First-principles data

Crystal  Space group  Method  Result
Zn4OS3  P-43m  full matrix elements in PBEsol, on HSE06's bands  electron mobility from full matrix elements 390 cm²/(V s); hole mobility from full matrix elements 32 cm²/(V s)
BaCdS2  Pnma  full matrix elements in PBEsol, on HSE06's bands  electron mobility from full matrix elements 55 cm²/(V s)
KNdO2  R-3m  full matrix elements in PBEsol, on HSE06's bands  electron mobility from full matrix elements 35 cm²/(V s)